- C18H14N2O4 (space group P-1): r²SCAN+rVV10 shifted to the HSE06 gap refractive index in the long-wavelength limit 1.84, ε∞ 3.39, optical constant n at 589 nm 1.90, long-wavelength Δn 0.547, double refraction for 589 nm light 0.628, Vd 18
- ZrTi3 (space group Pmmn): r2SCAN meta-GGA product of resistivity and electron mean free path along the least favourable axis 15.6 ×10⁻¹⁶ Ω m²
- monoclinic red prussiate of potash (space group P2_1/c, No. 14): r2SCAN meta-GGA elastic stiffness constant C11 22.8 GPa, elastic stiffness constant C12 15.8 GPa, elastic stiffness constant C13 12.5 GPa, elastic stiffness constant C22 28.9 GPa, elastic stiffness constant C23 14.3 GPa, elastic stiffness constant C33 36.1 GPa
- AlBN2 (space group Pm), +2% uniaxial strain along [100], other dimensions held: r²SCAN+rVV10 lowest Γ-point phonon frequency excluding acoustic modes (imaginary reported as negative) 289.6 cm-1